KYMnS3 [Cmcm] | r2SCAN+rVV10 | enthalpy of formation: -1.80 eV atom⁻¹
hexagonal cadmium(II) selenide, biaxial ε∥ = -1.5%, (0001) plane | PBEsol | min. optical phonon freq. at Γ (imag. as negative): 31.70 cm-1
In2UBr4Cl2 [C2/m] | r2SCAN+U | size of the spin moment per uranium atom with spin-orbit interaction included: 1.78 μB | total spin magnetic moment with spin-orbit coupling: 1.90 μB per formula unit
Bi8O8Te3S [#123], [110]–[001] shear strain: +3% | PBEsol | N(E) within ~0.4 eV of EF: 0.043 states/eV per atom | strain energy per atom: 1.214 meV per atom | σ_shear: 0.690 GPa